{"compound": "SrPtAl3", "space_group": "I4mm", "method": "LDA", "volume of the conventional unit cell [Å³]": 200.0, "number of formula units Z": 2, "volume per atom [Å³]": 20.00}